r²SCAN predicts that La$_{4}$SiO$_{8}$ in Pnma, #62 has an isochoric specific heat at 298 K of 0.360 J/(g K).

r²SCAN predicts that zircon-type LuAsO$_{4}$ has an isochoric specific heat at 298 K of 0.350 J/(g K).

r²SCAN predicts that Ba$_{2}$GeO$_{4}$ in P2$_{1}$/c, #14 has an isochoric specific heat at 298 K of 0.348 J/(g K).

r²SCAN+rVV10 gives Al$_{2}$InAs$_{3}$ in Cc, #9 an isochoric specific heat at 298 K of 0.343 J/(g K).

r²SCAN predicts that Ca$_{2}$VO$_{7}$As in Cm, #8 has an isochoric specific heat at 298 K of 0.639 J/(g K).

r²SCAN predicts that matlockite PbClF has an isochoric specific heat at 298 K of 0.273 J/(g K).

r²SCAN+rVV10 predicts that BiZnBa$_{2}$As in P2$_{1}$/m, #11 has an isochoric specific heat at 298 K of 0.195 J/(g K).

r²SCAN predicts that SrTlF$_{5}$ in C2/c, #15 has an isochoric specific heat at 298 K of 0.402 J/(g K).